MgAg6 intermetallic (R-3m) / r²SCAN / energy above hull: 32 meV/atom / cohesive energy: 2.75 eV/atom / states at Fermi level: 0.29 per eV per atom / unenhanced Sommerfeld coefficient: 4.83 mJ/(mol K²) / density: 9.11 g/cm³
LaIrCuZn intermetallic (R3m) / r²SCAN / energy above hull: 73 meV/atom / cohesive energy: 4.55 eV/atom / states at Fermi level: 0.53 per eV per atom / unenhanced Sommerfeld coefficient: 5.00 mJ/(mol K²) / density: 9.62 g/cm³ / formation energy with spin-orbit coupling: -0.429 eV/atom
AgZn2Al intermetallic (R-3m) / r²SCAN / energy above hull: 38 meV/atom / cohesive energy: 2.35 eV/atom / states at Fermi level: 0.26 per eV per atom / unenhanced Sommerfeld coefficient: 2.44 mJ/(mol K²) / density: 7.12 g/cm³
Y3MnGa12 intermetallic (P4/mmm) / r²SCAN / energy above hull: 73 meV/atom / cohesive energy: 3.51 eV/atom / states at Fermi level: 0.37 per eV per atom / unenhanced Sommerfeld coefficient: 13.8 mJ/(mol K²) / density: 6.57 g/cm³
WPd4 intermetallic (I4/m) / r²SCAN / energy above hull: 25 meV/atom / cohesive energy: 4.94 eV/atom / states at Fermi level: 0.77 per eV per atom / unenhanced Sommerfeld coefficient: 9.10 mJ/(mol K²) / density: 13.67 g/cm³ / formation energy with spin-orbit coupling: -0.066 eV/atom
La2IrPt3Si4 (P-4m2) / r²SCAN / energy above hull: 21 meV/atom / cohesive energy: 6.24 eV/atom / states at Fermi level: 0.55 per eV per atom / unenhanced Sommerfeld coefficient: 12.9 mJ/(mol K²) / density: 10.76 g/cm³ / formation energy with spin-orbit coupling: -1.159 eV/atom
Na3CeSn2S6 (sodium cerium tin sulfide) (C2/m) / r²SCAN / energy above hull: 69 meV/atom / cohesive energy: 3.85 eV/atom / states at Fermi level: 0.43 per eV per atom / unenhanced Sommerfeld coefficient: 12.1 mJ/(mol K²) / density: 3.81 g/cm³ / formation energy with spin-orbit coupling: -1.224 eV/atom
Ti5TaIr2 intermetallic (P-4m2) / r²SCAN / energy above hull: 0.0 meV/atom / cohesive energy: 6.31 eV/atom / states at Fermi level: 0.86 per eV per atom / unenhanced Sommerfeld coefficient: 16.24 mJ/(mol K²) / density: 10.55 g/cm³ / formation energy with spin-orbit coupling: -0.620 eV/atom
YAg4Au intermetallic (F-43m) / r²SCAN / energy above hull: 88 meV/atom / cohesive energy: 3.40 eV/atom / states at Fermi level: 0.52 per eV per atom / unenhanced Sommerfeld coefficient: 7.32 mJ/(mol K²) / density: 10.34 g/cm³ / formation energy with spin-orbit coupling: -0.236 eV/atom
SrLaSi4 (I-4m2) / r²SCAN / energy above hull: 0.0 meV/atom / cohesive energy: 4.64 eV/atom / states at Fermi level: 0.30 per eV per atom / unenhanced Sommerfeld coefficient: 4.26 mJ/(mol K²) / density: 4.19 g/cm³
ThPd2Ge2 (thorium palladium germanide) (I4/mmm) / r²SCAN / energy above hull: 0.0 meV/atom / cohesive energy: 5.22 eV/atom / states at Fermi level: 0.42 per eV per atom / unenhanced Sommerfeld coefficient: 4.95 mJ/(mol K²) / density: 10.35 g/cm³ / formation energy with spin-orbit coupling: -0.836 eV/atom
Sr3PtAg3 intermetallic (C2/m) / r²SCAN / energy above hull: 58 meV/atom / cohesive energy: 3.23 eV/atom / states at Fermi level: 0.41 per eV per atom / unenhanced Sommerfeld coefficient: 6.72 mJ/(mol K²) / density: 6.47 g/cm³ / formation energy with spin-orbit coupling: -0.402 eV/atom
Mg2Ag5Zn5 intermetallic (C2/m) / r²SCAN / energy above hull: 30 meV/atom / cohesive energy: 2.17 eV/atom / states at Fermi level: 0.23 per eV per atom / unenhanced Sommerfeld coefficient: 6.5 mJ/(mol K²) / density: 7.88 g/cm³
ZrTaZn6 (P4/mmm) / r²SCAN / energy above hull: 49 meV/atom / cohesive energy: 3.00 eV/atom / states at Fermi level: 0.46 per eV per atom / unenhanced Sommerfeld coefficient: 8.56 mJ/(mol K²) / density: 8.89 g/cm³ / formation energy with spin-orbit coupling: -0.187 eV/atom
Pd6Cu5Al intermetallic (Cmmm) / r²SCAN / energy above hull: 0.0 meV/atom / cohesive energy: 4.31 eV/atom / states at Fermi level: 0.23 per eV per atom / unenhanced Sommerfeld coefficient: 6.6 mJ/(mol K²) / density: 10.23 g/cm³
MgAl2P3O12 (Cc) / r²SCAN / energy above hull: 122 meV/atom / cohesive energy: 5.58 eV/atom / states at Fermi level: 0.33 per eV per atom / unenhanced Sommerfeld coefficient: 14.2 mJ/(mol K²) / density: 1.60 g/cm³
AlTi4CN2 (P63/mmc) / r²SCAN / energy above hull: 9 meV/atom / cohesive energy: 6.34 eV/atom / states at Fermi level: 0.43 per eV per atom / unenhanced Sommerfeld coefficient: 8.08 mJ/(mol K²) / density: 4.69 g/cm³
Mg8Zr (I4/mmm) / r²SCAN / energy above hull: 48 meV/atom / cohesive energy: 2.11 eV/atom / states at Fermi level: 0.55 per eV per atom / unenhanced Sommerfeld coefficient: 11.61 mJ/(mol K²) / density: 2.37 g/cm³
Ce7TcBr12 (cerium technetium bromide) (R-3) / r2SCAN+U / energy above hull: 0.0 meV/atom / states at Fermi level: 0.41 per eV per atom / unenhanced Sommerfeld coefficient: 19.2 mJ/(mol K²) / density: 4.59 g/cm³
CaLaY2S4 (calcium lanthanum yttrium sulfide) (P2/m) / r²SCAN / energy above hull: 24 meV/atom / cohesive energy: 5.59 eV/atom / states at Fermi level: 0.41 per eV per atom / unenhanced Sommerfeld coefficient: 7.68 mJ/(mol K²) / density: 4.45 g/cm³
NiPt3Al intermetallic (Cmcm) / r²SCAN / energy above hull: 10 meV/atom / cohesive energy: 5.66 eV/atom / states at Fermi level: 0.56 per eV per atom / unenhanced Sommerfeld coefficient: 6.55 mJ/(mol K²) / density: 15.98 g/cm³ / formation energy with spin-orbit coupling: -0.575 eV/atom
Y2MgIn (P4/mmm) / r²SCAN / energy above hull: 23 meV/atom / cohesive energy: 3.48 eV/atom / states at Fermi level: 0.69 per eV per atom / unenhanced Sommerfeld coefficient: 6.48 mJ/(mol K²) / density: 4.90 g/cm³
Ba6PtAu2 intermetallic (P21/c) / r²SCAN / energy above hull: 8 meV/atom / cohesive energy: 3.36 eV/atom / states at Fermi level: 0.75 per eV per atom / unenhanced Sommerfeld coefficient: 15.93 mJ/(mol K²) / density: 5.88 g/cm³ / formation energy with spin-orbit coupling: -0.596 eV/atom
Nb2PtSe6 (niobium platinum selenide) (C2/m) / r2SCAN+rVV10 / energy above hull: 6 meV/atom / cohesive energy: 4.80 eV/atom / states at Fermi level: 0.17 per eV per atom / unenhanced Sommerfeld coefficient: 3.60 mJ/(mol K²) / density: 7.11 g/cm³ / formation energy with spin-orbit coupling: -0.808 eV/atom
NbCoB (niobium cobalt boride) (P-62m) / r²SCAN / energy above hull: 9 meV/atom / cohesive energy: 6.34 eV/atom / states at Fermi level: 0.34 per eV per atom / unenhanced Sommerfeld coefficient: 2.37 mJ/(mol K²) / density: 8.19 g/cm³
ordered Sr0.5Ca0.5ZnIn (P-3m1) / r²SCAN / energy above hull: 9 meV/atom / cohesive energy: 2.40 eV/atom / states at Fermi level: 0.29 per eV per atom / unenhanced Sommerfeld coefficient: 2.04 mJ/(mol K²) / density: 5.29 g/cm³
Sc9HfAl2 (P4/mmm) / r²SCAN / energy above hull: 68 meV/atom / cohesive energy: 4.28 eV/atom / states at Fermi level: 0.92 per eV per atom / unenhanced Sommerfeld coefficient: 25.9 mJ/(mol K²) / density: 3.90 g/cm³ / formation energy with spin-orbit coupling: -0.131 eV/atom
Eu2SnS4 (europium tin sulfide) (Pbam) / r2SCAN+rVV10 / energy above hull: 16 meV/atom / cohesive energy: 4.62 eV/atom / states at Fermi level: 0.65 per eV per atom / unenhanced Sommerfeld coefficient: 10.71 mJ/(mol K²) / density: 5.47 g/cm³ / formation energy with spin-orbit coupling: -1.690 eV/atom; vs measured: Eu2SnS4 (orthorhombic): density 4.95 g/cm³ (calculated from X-ray cell)
Ti3Cu3N (Fd-3m) / r²SCAN / energy above hull: 0.0 meV/atom / cohesive energy: 5.05 eV/atom / states at Fermi level: 0.77 per eV per atom / unenhanced Sommerfeld coefficient: 12.81 mJ/(mol K²) / density: 6.67 g/cm³
Ca2AgAl2 intermetallic (C2/m) / r²SCAN / energy above hull: 62 meV/atom / cohesive energy: 3.12 eV/atom / states at Fermi level: 0.61 per eV per atom / unenhanced Sommerfeld coefficient: 7.25 mJ/(mol K²) / density: 3.25 g/cm³
ordered Ba0.5Sr0.5Zn (R3m) / r2SCAN+rVV10 / energy above hull: 0.0 meV/atom / cohesive energy: 2.07 eV/atom / states at Fermi level: 0.68 per eV per atom / unenhanced Sommerfeld coefficient: 3.20 mJ/(mol K²) / density: 4.06 g/cm³
BaZn2In2 intermetallic (I4/mmm) / r²SCAN / energy above hull: 68 meV/atom / cohesive energy: 2.33 eV/atom / states at Fermi level: 0.40 per eV per atom / unenhanced Sommerfeld coefficient: 4.75 mJ/(mol K²) / density: 6.39 g/cm³